Simulation summary

formula & symmetry & functional & result \\
\hline
ReNi₅ & P6̄2m, No. 189 & PBEsol & unit cell volume (6 atoms) 65.90 Å³; volume per atom 10.98 Å³ \\
Ti3Si2 & P63mc & r2SCAN & unit cell volume (50 atoms) 762.5 Å³ \\
CaMg₂Zn₉ & C2/m, No. 12 & r2SCAN & volume of the unit cell (Z = 2) 395.2 Å³; volume per atom 16.47 Å³ \\
Ga2In4P5As & P3m1 & PET-OMAD-S (machine-learned potential) & cell volume 289.0 Å³; number of formula units Z 1 \\